Simulation summary

r2SCAN predicts that Ag2Ba3Mg [P4/mmm] has a volume of the unit cell (Z = 1) of 219.0 Å³.

r2SCAN gives CoSi4 [P4/mmm] a volume of the unit cell of 69.90 Å³ and a number of atoms in the cell of 5.

r2SCAN+rVV10, at 300 K with vibrations predicts that zinc-blende indium antimonide [F-43m] has a volume of the unit cell of 278.8 Å³ and a number of formula units Z of 4.

r2SCAN predicts that wurtzite CdSe [P63mc] has a volume of the unit cell (Z = 2) of 115.5 Å³.

r2SCAN+rVV10 gives Br3Cl3LuY [R3] a volume of the unit cell (hexagonal axes) of 750.5 Å³ and a number of atoms in the cell of 24.

r2SCAN predicts that CoNi3Si8 [I4/mmm] has a volume of the unit cell (24 atoms) of 305.5 Å³.

rVV10 predicts that PtSe4Te [P-1] has a volume of the unit cell of 147.9 Å³, a number of formula units Z of 1 and a volume per atom of 24.65 Å³.

r2SCAN gives IrCo2AgAl4 [R-3m] a volume of the unit cell (hexagonal axes, Z = 3) of 312.7 Å³ and a volume per atom of 13.03 Å³.

PBE predicts that N2TaZn [P-6m2] has a volume of the unit cell of 43.57 Å³ and a number of atoms in the cell of 4.

PBEsol gives H2KO3PS [Cm] a volume of the unit cell of 226.2 Å³ and a number of atoms in the cell of 16.

r2SCAN predicts that InLaPd2 [P6_3/mmc] has a volume of the unit cell of 177.0 Å³ and a number of atoms in the cell of 8.

AM05 predicts that CGeSi2 [P-4m2] has a volume of the unit cell (Z = 1) of 59.40 Å³.

rSCAN predicts that C4Nb3Ta [Pm-3m] has a volume of the unit cell (8 atoms) of 90.58 Å³.

HSE06 predicts that cubic copper nitride has a volume of the unit cell of 55.65 Å³ and a number of atoms in the cell of 4.

PET-OMat-S (machine-learned potential) predicts that Nb2SiP [P4mm] has a volume of the unit cell of 63.52 Å³ and a number of formula units Z of 1.

MACE-MPA-0+D3(BJ) (machine-learned potential) gives Bi3O2SbSe4 [Cm] a volume of the unit cell of 483.9 Å³ and a number of formula units Z of 2.

LDA gives ZrS2 (zirconium disulfide) [Fm-3m] a volume of the unit cell (12 atoms) of 233.3 Å³ and a volume per atom of 19.44 Å³.

SCAN predicts that GaLi2O4Rh [P-3m1] has a volume of the unit cell (Z = 1) of 89.69 Å³.

MACE-MPA-0 (machine-learned potential) predicts that Co7Rh [Amm2] has a volume of the unit cell (Z = 2) of 182.9 Å³.

r2SCAN predicts that CsAu2F7 [C2] has a volume of the unit cell of 411.4 Å³ and a number of formula units Z of 2.

PET-OMAD-S+D3(BJ) (machine-learned potential) gives Al2InGaTeSe3 [Cm] a volume of the unit cell of 407.7 Å³ and a number of formula units Z of 2.

r2SCAN gives BLiS4Zn2 [Pmc2_1] a volume of the unit cell of 553.6 Å³ and a number of atoms in the cell of 32.

r2SCAN predicts that Ru2Sn3Pb [Fmm2] has a volume of the unit cell of 483.1 Å³ and a number of formula units Z of 4.

r2SCAN+rVV10 gives AsBa4BiO [I4mm] a volume of the unit cell (14 atoms) of 491.3 Å³.

PET-OMat-S (machine-learned potential) predicts that MoO2Se [P4/mmm] has a volume of the unit cell (Z = 1) of 73.17 Å³.

HSE06 predicts that YFe2Ge2 [I4/mmm] (remark: doubtful: it relaxed to a cell whose proportions differ from the given one's by over 8%) has a volume of the unit cell (10 atoms) of 170.9 Å³.

r2SCAN+SOC gives GeHfS2 [R-3m] a volume of the unit cell (hexagonal axes) of 266.3 Å³ and a number of atoms in the cell of 12.

HSEsol gives K2S2 (potassium disulfide) [P6_3/mmc] a volume of the unit cell of 234.4 Å³ and a number of atoms in the cell of 8.

r2SCANh gives LaScS3 [Pnma] a volume of the unit cell of 432.6 Å³ and a number of formula units Z of 4.

r2SCAN+rVV10 gives Ba4O5Sr [I4/m] a volume of the unit cell of 403.6 Å³, a number of formula units Z of 2 and a volume per atom of 20.18 Å³.

MACE-MPA-0 (machine-learned potential) gives Ag4Al5Cu [P-6m2] a volume of the unit cell (10 atoms) of 161.9 Å³.

SevenNet-0 (machine-learned potential) gives HfN4NbZr2 [Pmmm] a volume of the unit cell of 95.17 Å³ and a number of formula units Z of 1.